Calculated properties

Formula, Symmetry, Functional, MLIP-predicted mode-averaged Gruneisen parameter at room temperature, Thermal pressure coefficient αK_T at room temperature (MLIP) [MPa/K]
CdSrSbH, P4/nmm, "PET-OMAD, quasi-harmonic to first order, on a structure that the potential relaxed and DFT didn't", 1.71, 2.67